According to vdW-DF2, Al3Ag (P-6m2) has a cell volume (Z = 1) of 72.68 Å³.
At the DFT-r2SCAN level, Be2Si2C3 (I-4m2) shows a volume of the unit cell (14 atoms) of 122.5 Å³.
According to PET-OMat-S (machine-learned potential), W4Ta2C5N (Cm) has a cell volume of 259.8 Å³ and a number of formula units Z of 2.
According to DFT-HSE06, MoZr5 (C2/m) has a unit cell volume of 263.2 Å³ and a number of atoms in the cell of 12.
At the DFT-r2SCAN level, ε1-Cu3Ge (Pmmn) shows a unit cell volume (8 atoms) of 98.96 Å³.
At the DFT-r2SCAN level, WC-type tantalum carbide shows a unit cell volume (2 atoms) of 23.01 Å³.
According to DFT (LDA), Cs2GeF6 (cesium hexafluorogermanate) (Fm-3m) has a unit-cell volume of 650.2 Å³ and a number of atoms in the cell of 36.
According to MACE-MPA-0 (machine-learned potential), Pt2Mn3Mo3 (P-6m2) has a unit-cell volume of 118.3 Å³ and a number of formula units Z of 1.
According to DFT-HSE06, CoYLa (Immm) has a volume of the unit cell of 313.8 Å³ and a number of formula units Z of 4.
According to DFT-PBEsol, Cu6PtNb2Ti (P4mm) has a cell volume of 134.5 Å³ and a number of atoms in the cell of 10.
According to DFT-PBE, SmPd5As (P4/mmm) has a cell volume V (Z = 1) of 123.5 Å³.
At the DFT-r2SCAN level, Y3Zn4Al2 (C2/m) shows a unit cell volume of 367.3 Å³ and a number of atoms in the cell of 18.